{"formula": "orthorhombic La2Rh3Sn5(101) surface", "sg": "Ibam", "case": "Rh termination above Sn", "xc": "r²SCAN", "surface energy [J/m^2]": 0.92}
{"formula": "monoclinic CaNiPaS4", "sg": "P21/m", "xc": "r²SCAN", "free-carrier plasma frequency [eV]": 2.02, "RMS Fermi velocity [×10⁵ m/s]": 3.78, "λ × ρ_0 [×10⁻¹⁶ Ω m²]": 45.9, "plasma frequency along the direction where it is lowest [eV]": 0.23, "maximum plasma frequency [eV]": 3.48, "figure of merit ρλ along the optimal transport axis [×10⁻¹⁶ Ω m²]": 15.6}